Simulation summary

Crystal  Space group  System  Functional  Lowest optical phonon frequency at Γ (imaginary shown as negative) [cm^-1]
Na3PSe4 (sodium tetraselenophosphate)  Pmn21, no. 31  keeping the Ag3PSe4 lattice  HSE06 hybrid DFT  30.50